6H-SiC(000-1) covered by palladium monosilicide / r2SCAN / interface energy: 1.48 J/m²
4H-SiC(000-1) covered by PtSn4 / r2SCAN / interface energy: 1.62 J/m²
3C-SiC(110) covered by PtSn2 / r2SCAN / interface energy: 1.99 J/m²
TiB on SiGe(110) / r2SCAN / interface energy: 1.33 J/m²